Calculated properties

When a random solid solution of GdTi0.625Al0.375O3 in Pnma, #62 is calculated with r²SCAN+U, the formation enthalpy is -3.58 eV atom⁻¹.

When cubic Cs1 F6 Ru1 Tl1 in F-43m, #216 is calculated with SOGGA11 (remark: doubtful: it includes the strain energy of another functional's geometry), the formation enthalpy is -1.85 eV atom⁻¹.

When trigonal Hf2 Se4 Te2 V1 in P3m1, #156 is calculated with optB88-vdW (remark: doubtful: it includes the strain energy of another functional's geometry), the formation enthalpy is -0.98 eV atom⁻¹.

We ran r2SCAN on orthorhombic La1 Mg1 Y14 in Amm2, #38 and found that its formation enthalpy is 0.06 eV atom⁻¹.

We ran HSE06 on tetragonal Se1 Te1 Zn2 in I-42d, #122 and found that its formation enthalpy is -0.73 eV atom⁻¹.

When cubic B6 Ba1 in Pm-3m, #221 is calculated with r2SCAN, the formation enthalpy is -0.50 eV atom⁻¹. In the lab, it shows a formation enthalpy of -79.6 kcal/mol (298 K).

We ran r2SCAN on rhombohedral Na1 Np3 O12 Rb2 in R-3m, #166 and found that its formation enthalpy is -2.56 eV atom⁻¹.

When orthorhombic B4 Cr1 Ta1 in Immm, #71 is calculated with r2SCAN, the formation enthalpy is -0.51 eV atom⁻¹.

We ran r2SCAN on monoclinic S1 Te1 Ti6 in C2/m, #12 (2 + 2 superlattice) and found that its formation enthalpy is -0.63 eV atom⁻¹.

When RuSi in Immm is calculated with RPA@r²SCAN (remark: doubtful: it includes the strain energy of another functional's geometry), the formation enthalpy is -0.53 eV atom⁻¹. As measured, RuSi (phase not stated) has a formation enthalpy of -67 kJ/mol (298 K).

When monoclinic Cs1 In1 Se2 in C2/c, #15 is calculated with r2SCAN, the formation enthalpy is -1.12 eV atom⁻¹.

We ran r²SCAN+rVV10 on monoclinic Ca2 Sb2 Zn1 in P21/c, #14 and found that its formation enthalpy is -0.94 eV atom⁻¹.